DFT results

With PET-OMat-S (machine-learned potential), we obtain for tetragonal NaAgMgSiTe4 (space group I-4) a cell volume (16 atoms) of 538.8 Å³.
Calculations on HBO (space group I41md) with DFT (r2SCAN) yield a cell volume of 177.1 Å³, a number of formula units Z of 8 and a volume per atom of 7.380 Å³.
Calculations on hexagonal CsBa2AsBr2 (space group P-6m2) with DFT (PBE) yield a unit cell volume (6 atoms) of 252.9 Å³.
Calculations on rhombohedral LiTi2C (space group R3m) with HSE12 yield a cell volume (hexagonal axes, Z = 3) of 179.9 Å³.
Calculations on hexagonal Co3GeTe2 (space group P6_3/mmc) with rev-vdW-DF2 yield a unit cell volume of 212.9 Å³ and a number of formula units Z of 2.
With r²SCAN+D3(BJ), we obtain for tetragonal Ag2BrI (space group P4_2cm) a unit cell volume of 249.0 Å³, a number of formula units Z of 2 and a volume per atom of 31.13 Å³.
With DFT (r2SCAN), we obtain for monoclinic Li3Ce2TiSe6 (space group C2/m) a cell volume V of 571.2 Å³ and a number of formula units Z of 2.
Calculations on hexagonal GaBNP (space group P-6m2) with PBE+D3(BJ) yield a unit cell volume (Z = 1) of 59.34 Å³ and a volume per atom of 14.83 Å³.
With DFT (PBEsol), we obtain for orthorhombic W6Mo (space group Fmmm) a unit-cell volume of 437.5 Å³ and a number of formula units Z of 4.
Calculations on C2Si (space group P3m1) with PET-OMat-S (machine-learned potential) yield a conventional cell volume of 54.02 Å³ and a number of atoms in the cell of 6.
With DFT (PBEsol), we obtain for orthorhombic Ag2ScF5 (space group Immm) a volume of the conventional unit cell of 227.5 Å³, a number of formula units Z of 2 and a volume per atom of 14.22 Å³.
Calculations on orthorhombic Al2SiO5 (space group Imm2) with DFT (r2SCAN) yield a unit cell volume of 173.9 Å³ and a number of formula units Z of 2.